Computed values

With TASK, we obtain for GaAlAsSb in Pmc21 a mean electron mass of 0.13 m_e.

Calculations on CoAu₃(NH₃)₆(CN)₆·2H₂O in P-1, no. 2 with r²SCAN+rVV10 yield a mean electron mass of 3.20 m_e.

With DFT (r2SCAN), we obtain for KNa₂YBrCl₅ in P1, no. 1 (remark: doubtful) a mean electron mass of 4.84 m_e.

With DFT (r2SCAN), we obtain for GdCoH₃ in Cmcm, no. 63 a mean electron mass of 0.61 m_e.

Calculations on LuInH₄F₂ in I4/mmm, no. 139 with DFT (PBEsol) yield a mean electron mass of 0.32 m_e.

Calculations on Sr3Lu2O5Br2 in I4/mmm with DFT (r2SCAN) yield a mean electron mass of 0.43 m_e.

With rSCAN, we obtain for Ne in Im-3m a mean electron mass of 0.77 m_e. In experiments on Ne (solid, Fm-3m), the electron mass is 0.5 m_e (from Wannier series of Xe impurity, impurity exciton spectra).

Calculations on BaAg2Se2 in Pnma with r²SCAN+rVV10 yield a mean electron mass of 0.21 m_e.

Calculations on NdY3S6 in P21/m with DFT (r2SCAN) yield a mean electron mass of 0.75 m_e.

Calculations on GeZrO₃ in R3m, no. 160 with DFT (PBEsol) (remark: doubtful) yield a mean electron mass of 0.83 m_e.

With DFT (r2SCAN), we obtain for Na₃LiTcO₅ in P-1, no. 2 a mean electron mass of 16.00 m_e.

Calculations on InBr₂Cl in Cm, no. 8 with r²SCAN+rVV10 yield a mean electron mass of 0.45 m_e.

Calculations on LiMg2GaS4 in I-42m with r²SCAN+D4 yield a mean electron mass of 0.34 m_e.

Calculations on C₂N₂S₃ in Pnma, no. 62 (pressurized to 6 GPa) with optPBE-vdW yield a mean electron mass of 0.69 m_e.

Calculations on Ga₂AlP₂N in I-4m2, no. 119 with HLE17 yield a mean electron mass of 0.20 m_e.

With DFT (r2SCAN), we obtain for WO3 in P-421m a mean electron mass of 0.40 m_e. Experiment gives WO3 (P21/c) an electron mass of 0.9 m_e (298 K, approximate value).